Simulation summary

## Pd6ZnSb (#123)
DFT (r2SCAN) results
Pd-4d N(E_F) per eV per Pd atom: 0.74
Zn-3d N(E_F) per eV per Zn atom: 0.010
Sb-5s N(E_F) per eV per Sb atom: 0.068
Sb-5p N(E_F) per eV per Sb atom: 0.30

## TiPt2 (#63)
DFT (r2SCAN) results
Ti-3d N(E_F) per eV per Ti atom: 1.12
Pt-5d N(E_F) per eV per Pt atom: 0.40

## Fe5Pt6Ge (#71)
DFT (r2SCAN) results
Fe-3d N(E_F) per eV per Fe atom: 0.82
Pt-5d N(E_F) per eV per Pt atom: 0.22
Ge-4s N(E_F) per eV per Ge atom: 0.053
Ge-4p N(E_F) per eV per Ge atom: 0.23

## Sc12TiAl3 (P4/mmm)
DFT (r2SCAN) results
Sc-3d N(E_F) per eV per Sc atom: 0.92
Ti-3d N(E_F) per eV per Ti atom: 0.68
Al-3p N(E_F) per eV per Al atom: 0.19

## Ba3Al2Si4 (#12)
DFT (r2SCAN) results
Ba-5d N(E_F) per eV per Ba atom: 0.63
Al-3p N(E_F) per eV per Al atom: 0.30
Si-3p N(E_F) per eV per Si atom: 0.17

## Tl2Cu2PuSe4 (C2/m)
r2SCAN+rVV10 results
Tl-6s N(E_F) per eV per Tl atom: 0.006
Tl-6p N(E_F) per eV per Tl atom: 0.024
Cu-3d N(E_F) per eV per Cu atom: 0.14
Pu-6d N(E_F) per eV per Pu atom: 0.034
Pu-5f N(E_F) per eV per Pu atom: 2.25
Se-4p N(E_F) per eV per Se atom: 0.11

## NbAl2 (#63)
DFT (r2SCAN) results
Nb-4d N(E_F) per eV per Nb atom: 0.63
Al-3p N(E_F) per eV per Al atom: 0.10

## RaMgSi (#129)
DFT (r2SCAN) results
Ra-6d N(E_F) per eV per Ra atom: 0.082
Si-3p N(E_F) per eV per Si atom: 0.16

## Ba3Ni7Al2 (#166)
DFT (r2SCAN) results
Ba-5d N(E_F) per eV per Ba atom: 0.37
Ni-3d N(E_F) per eV per Ni atom: 0.56
Al-3p N(E_F) per eV per Al atom: 0.33

## Mg8Ir2In (#8)
DFT (r2SCAN) results
Ir-5d N(E_F) per eV per Ir atom: 0.42
In-5s N(E_F) per eV per In atom: 0.041
In-5p N(E_F) per eV per In atom: 0.71

## AgIn2Ga9 (#123)
DFT (r2SCAN) results
Ag-4d N(E_F) per eV per Ag atom: 0.079
In-5s N(E_F) per eV per In atom: 0.11
In-5p N(E_F) per eV per In atom: 0.32
Ga-4s N(E_F) per eV per Ga atom: 0.10
Ga-4p N(E_F) per eV per Ga atom: 0.29

## Y2Co2SnSiC (#8)
DFT (r2SCAN) results
Y-4d N(E_F) per eV per Y atom: 0.58
Co-3d N(E_F) per eV per Co atom: 0.71
Sn-5s N(E_F) per eV per Sn atom: 0.014
Sn-5p N(E_F) per eV per Sn atom: 0.25
Si-3p N(E_F) per eV per Si atom: 0.21
C-2p N(E_F) per eV per C atom: 0.23

## Ca2ScRh5B2 (#127)
DFT (r2SCAN) results
Ca-3d N(E_F) per eV per Ca atom: 0.17
Sc-3d N(E_F) per eV per Sc atom: 0.47
Rh-4d N(E_F) per eV per Rh atom: 0.29
B-2p N(E_F) per eV per B atom: 0.25

## V7Ru6B8 (#175)
DFT (r2SCAN) results
V-3d N(E_F) per eV per V atom: 0.75
Ru-4d N(E_F) per eV per Ru atom: 0.42
B-2p N(E_F) per eV per B atom: 0.052

## CaPt2In7 (I4/mmm)
DFT (r2SCAN) results
Ca-3d N(E_F) per eV per Ca atom: 0.33
Pt-5d N(E_F) per eV per Pt atom: 0.15
In-5s N(E_F) per eV per In atom: 0.056
In-5p N(E_F) per eV per In atom: 0.26

## Cu5Au (#38)
DFT (r2SCAN) results
Cu-3d N(E_F) per eV per Cu atom: 0.096
Au-5d N(E_F) per eV per Au atom: 0.088

## Mg2VRh3 (#65)
DFT (r2SCAN) results
V-3d N(E_F) per eV per V atom: 0.54
Rh-4d N(E_F) per eV per Rh atom: 0.30

## BaCaB12 (#225)
DFT (r2SCAN) results
Ba-5d N(E_F) per eV per Ba atom: 0.021
Ca-3d N(E_F) per eV per Ca atom: 0.016
B-2p N(E_F) per eV per B atom: 0.010

## La4Ge2As (#122)
DFT (r2SCAN) results
La-5d N(E_F) per eV per La atom: 1.25
La-4f N(E_F) per eV per La atom: 0.10
Ge-4s N(E_F) per eV per Ge atom: 0.009
Ge-4p N(E_F) per eV per Ge atom: 0.14
As-4s N(E_F) per eV per As atom: 0.010
As-4p N(E_F) per eV per As atom: 0.087

## Y10Sn3Sb3 (P-62m)
DFT (r2SCAN) results
Y-4d N(E_F) per eV per Y atom: 0.92
Sn-5s N(E_F) per eV per Sn atom: 0.005
Sn-5p N(E_F) per eV per Sn atom: 0.085
Sb-5s N(E_F) per eV per Sb atom: 0.006
Sb-5p N(E_F) per eV per Sb atom: 0.062

## Sr3Cu4Ga4 (#71)
DFT (r2SCAN) results
Sr-4d N(E_F) per eV per Sr atom: 0.50
Cu-3d N(E_F) per eV per Cu atom: 0.12
Ga-4s N(E_F) per eV per Ga atom: 0.038
Ga-4p N(E_F) per eV per Ga atom: 0.76

## Mg3IrPd2 (Cmmm)
DFT (r2SCAN) results
Ir-5d N(E_F) per eV per Ir atom: 0.27
Pd-4d N(E_F) per eV per Pd atom: 0.095

## TiMoZn6 (#123)
DFT (r2SCAN) results
Ti-3d N(E_F) per eV per Ti atom: 1.61
Mo-4d N(E_F) per eV per Mo atom: 0.55
Zn-3d N(E_F) per eV per Zn atom: 0.011

## Nb4AuGeC2 (#187)
DFT (r2SCAN) results
Nb-4d N(E_F) per eV per Nb atom: 0.82
Au-5d N(E_F) per eV per Au atom: 0.24
Ge-4s N(E_F) per eV per Ge atom: 0.098
Ge-4p N(E_F) per eV per Ge atom: 0.54
C-2p N(E_F) per eV per C atom: 0.19